Simulation summary

At the PBEsol level, Sc2S in P4/nmm shows a unit cell volume of 119.9 Å³ and a number of atoms in the cell of 6. According to MACE-MPA-0 (machine-learned potential), In3Cu5O4 in C2/m has a unit cell volume (Z = 2) of 401.7 Å³. According to r²SCAN+D3(BJ), WMo3S8 in #187 has a unit cell volume of 215.0 Å³ and a number of formula units Z of 1. According to HSE06, ZnCd3SSe2Te in Cm has a unit cell volume (16 atoms) of 446.6 Å³ and a volume per atom of 27.91 Å³. According to MACE-MPA-0 (machine-learned potential), Cs in Fm-3m has a unit cell volume of 527.3 Å³ and a number of atoms in the cell of 4. According to SCAN+rVV10, Sn2HgS3 in #139 has a unit cell volume (Z = 2) of 274.9 Å³ and a volume per atom of 22.91 Å³. At the Stillinger-Weber (force field) level, Zn2SSe in R3m shows a unit cell volume (hexagonal axes) of 257.1 Å³ and a number of formula units Z of 3. At the r2SCAN level, Ta8Hg in #139 shows a unit cell volume (18 atoms) of 329.3 Å³. At the r²SCAN+U level, BaCuFeO3 in #107 shows a unit cell volume of 162.1 Å³, a number of atoms in the cell of 12 and a volume per atom of 13.51 Å³. At the PBEsol level, FeCoPtNi in Pmmm shows a unit cell volume of 47.65 Å³, a number of formula units Z of 1 and a volume per atom of 11.91 Å³. According to r2SCAN, ordered ZnS0.25Se0.75 in #115 has a unit cell volume of 175.2 Å³ and a number of atoms in the cell of 8. At the r2SCAN level, NbPd2Pt4 in #12 shows a unit cell volume of 214.9 Å³, a number of formula units Z of 2 and a volume per atom of 15.35 Å³. According to r2SCAN, Al4CO4 in #82 has a unit cell volume (Z = 2) of 210.1 Å³. According to BEEF-vdW, V3Mo2Cr4 in P-3m1 has a unit cell volume of 118.0 Å³, a number of atoms in the cell of 9 and a volume per atom of 13.11 Å³. According to r2SCAN, LuZn2 in #227 has a unit cell volume (24 atoms) of 427.0 Å³ and a volume per atom of 17.79 Å³. According to r2SCAN, SnGe5C6 in #8 has a unit cell volume (Z = 2) of 302.7 Å³. At the r2SCAN level, Pb2SnSSe2 in #164 shows a unit cell volume of 166.8 Å³ and a number of formula units Z of 1. According to r2SCAN, RhAl3 in #59 has a unit cell volume (8 atoms) of 114.2 Å³ and a volume per atom of 14.28 Å³. At the PBE level, InI in #63 shows a unit cell volume of 310.2 Å³ and a number of atoms in the cell of 8. According to rVV10, NbW2MoTe8 in #156 has a unit cell volume (12 atoms) of 323.8 Å³. According to HSE06, Si5Ge in P3m1 has a unit cell volume (Z = 1) of 123.1 Å³. At the r2SCAN level, In2B4As3Sb3 in #156 shows a unit cell volume of 246.5 Å³ and a number of formula units Z of 1. At the PBEsol level, NaBaZnBi in #216 shows a unit cell volume of 501.1 Å³ and a number of atoms in the cell of 16. According to r2SCAN, Tl2TeO4 in #15 has a unit cell volume (Z = 4) of 493.6 Å³ and a volume per atom of 17.63 Å³.